AuSr in Pm-3m, No. 221; r2SCAN+rVV10; D<sub>calc</sub> 8.77 g/cm3; crystal binding energy relative to isolated atoms 3.61 eV/atom; total density of states (TDOS) at E<sub>F</sub> 0.658 per eV per atom
Ba<sub>2</sub>O<sub>5</sub>Ti<sub>2</sub> in P4/mmm, No. 123; r²SCAN; D<sub>calc</sub> 5.78 g/cm3; decomposition energy (negative if stable) 49 meV/atom; crystal binding energy relative to isolated atoms 6.21 eV/atom; total density of states (TDOS) at E<sub>F</sub> 0.19 per eV per atom
MgTi6N8 in Fm-3m; r²SCAN; D<sub>calc</sub> 4.80 g/cm3; decomposition energy (negative if stable) 111 meV/atom; crystal binding energy relative to isolated atoms 6.17 eV/atom; total density of states (TDOS) at E<sub>F</sub> 0.16 per eV per atom
Zr2CSe MAX phase in P63/mmc; r2SCAN+rVV10; D<sub>calc</sub> 6.93 g/cm3; decomposition energy (negative if stable) -111 meV/atom; crystal binding energy relative to isolated atoms 7.02 eV/atom; total density of states (TDOS) at E<sub>F</sub> 0.17 per eV per atom
BTe in P6<sub>3</sub>/mmc, No. 194; r2SCAN+rVV10; D<sub>calc</sub> 5.53 g/cm3; decomposition energy (negative if stable) 162 meV/atom; crystal binding energy relative to isolated atoms 4.24 eV/atom
TaTe<sub>5</sub> in Cmcm, No. 63; r2SCAN+rVV10; D<sub>calc</sub> 7.16 g/cm3; decomposition energy (negative if stable) 66 meV/atom; crystal binding energy relative to isolated atoms 3.62 eV/atom; total density of states (TDOS) at E<sub>F</sub> 0.48 per eV per atom
ZnSiAs2 in C222; r²SCAN; D<sub>calc</sub> 4.71 g/cm3; decomposition energy (negative if stable) 8 meV/atom; crystal binding energy relative to isolated atoms 3.24 eV/atom; vs lab value: ZnSiAs2 (chalcopyrite, I-42d): density = 4.715 g/cm³ (X-ray)
Sc3GaS6 in R3; r²SCAN; D<sub>calc</sub> 3.22 g/cm3; decomposition energy (negative if stable) 103 meV/atom; crystal binding energy relative to isolated atoms 5.01 eV/atom
Cr<sub>5</sub>Ge in P-3m1, No. 164; r²SCAN; D<sub>calc</sub> 6.76 g/cm3; decomposition energy (negative if stable) 25 meV/atom; crystal binding energy relative to isolated atoms 3.53 eV/atom; total density of states (TDOS) at E<sub>F</sub> 0.27 per eV per atom
N<sub>3</sub>TiW in Imm2, No. 44; r²SCAN; D<sub>calc</sub> 8.34 g/cm3; crystal binding energy relative to isolated atoms 6.37 eV/atom; total density of states (TDOS) at E<sub>F</sub> 0.26 per eV per atom
Co<sub>15</sub>CrSc<sub>8</sub> in R-3m, No. 166, spin-paired calculation; r²SCAN; D<sub>calc</sub> 6.84 g/cm3; crystal binding energy relative to isolated atoms 4.55 eV/atom; total density of states (TDOS) at E<sub>F</sub> 1.139 per eV per atom
Ga<sub>3</sub>N<sub>2</sub>Nb<sub>6</sub> in P6<sub>3</sub>/mcm, No. 193; r²SCAN; D<sub>calc</sub> 7.97 g/cm3; decomposition energy (negative if stable) 88 meV/atom; crystal binding energy relative to isolated atoms 5.84 eV/atom; total density of states (TDOS) at E<sub>F</sub> 0.31 per eV per atom